Calculated properties

Q: What does DFT-HSE06 give for Mn3Sn2V(PO4)6 [R3, #146]?
A: The sizes of the largest moments within atomic spheres (Mn) is 4.23 μB and the sizes of the largest moments within atomic spheres (V) is 0.78 μB.

Task: estimate the DFT-HSE06 result for ZrVO4 [I4_1md, #109].
Answer: sizes of the largest moments within atomic spheres (V) 0.80 μB

Task: estimate the DFT-HSE06 result for ZnTiSn(PO4)3 [R3c, #161].
Answer: sizes of the largest moments within atomic spheres (Ti) 0.71 μB

Task: estimate the DFT-HSE06 result for RbAcRhO3 [C2/m, #12].
Answer: sizes of the largest moments within atomic spheres (Rh) 0.60 μB and sizes of the largest moments within atomic spheres (O) 0.25 μB

Q: What does DFT-HSE06 give for Tl3Ni2CoF9 [P-3m1]?
A: The sizes of the largest moments within atomic spheres (Co) is 2.66 μB and the sizes of the largest moments within atomic spheres (Ni) is 1.76 μB.

Task: estimate the DFT-HSE06 result for CaYMn2O6 [Pmc21].
Answer: sizes of the largest moments within atomic spheres (Mn) 3.11 μB

Task: estimate the DFT-HSE06 result for NaAg2RhF8 [P-1, #2].
Answer: sizes of the largest moments within atomic spheres (Rh) 0.61 μB, sizes of the largest moments within atomic spheres (Ag) 0.31 μB and sizes of the largest moments within atomic spheres (F) 0.15 μB

Q: What does DFT-HSE06 give for Tl3PaF7 [Cm, #8]?
A: The sizes of the largest moments within atomic spheres (Pa) is 0.78 μB.

Task: estimate the DFT-HSE06 result for monoclinic brownmillerite Ca2Co2O5 [P2/c, #13].
Answer: sizes of the largest moments within atomic spheres (Co) 3.00 μB and sizes of the largest moments within atomic spheres (O) 0.17 μB

Q: What does DFT-HSE06 give for C10H12CuN4O4 [P21/c]?
A: The sizes of the largest moments within atomic spheres (Cu) is 0.72 μB.

Q: What does DFT-HSE06 give for PaMo5O16 [P2, #3]?
A: The sizes of the largest moments within atomic spheres (Mo) is 0.42 μB.

Q: What does DFT-HSE06 give for Cs5FeO4 [P2_1/c, #14]?
A: The sizes of the largest moments within atomic spheres (Fe) is 3.74 μB and the sizes of the largest moments within atomic spheres (O) is 0.19 μB.

Q: What does DFT-HSE06 give for Li2V6O15 [C2/m]?
A: The sizes of the largest moments within atomic spheres (V) is 0.51 μB and the sizes of the largest moments within atomic spheres (O) is 0.10 μB.

Task: estimate the DFT-HSE06 result for V(SeO3)2 [P2_1/c, #14].
Answer: sizes of the largest moments within atomic spheres (V) 0.80 μB

Q: What does DFT-HSE06 give for ortho-II Ba4Y2Cu6O13?
A: The sizes of the largest moments within atomic spheres (Cu) is 0.68 μB.

Q: What does DFT-HSE06 give for Ce3Ti2N6 [I4/mmm, #139]?
A: The sizes of the largest moments within atomic spheres (Ce) is 0.90 μB.

Task: estimate the DFT-HSE06 result for Li5WO5 [C2/m].
Answer: sizes of the largest moments within atomic spheres (W) 0.38 μB

Q: What does DFT-HSE06 give for CsMnPO4 [Pna2_1, #33]?
A: The sizes of the largest moments within atomic spheres (Mn) is 4.06 μB.

Task: estimate the DFT-HSE06 result for Ba3ZrRu2O9 [P6_3/mmc, #194].
Answer: sizes of the largest moments within atomic spheres (Ru) 0.89 μB

Q: What does DFT-HSE06 give for ScMoO2 [C2/c, #15]?
A: The sizes of the largest moments within atomic spheres (Mo) is 1.91 μB.

Q: What does DFT-HSE06 give for Rb3Cd2O4 [C2/m, #12]?
A: The sizes of the largest moments within atomic spheres (O) is 0.44 μB.

Task: estimate the DFT-HSE06 result for Ba4Sm2Cu2O9 [P-4n2, #118] (remark: 4f moments left out).
Answer: sizes of the largest moments within atomic spheres (Cu) 0.66 μB

Q: What does DFT-HSE06 give for Mg3NiCl8 [R-3m]?
A: The sizes of the largest moments within atomic spheres (Ni) is 1.69 μB.

Q: What does DFT-HSE06 give for Na2Mn2Cl3F3 [R32, #155]?
A: The sizes of the largest moments within atomic spheres (Mn) is 4.27 μB.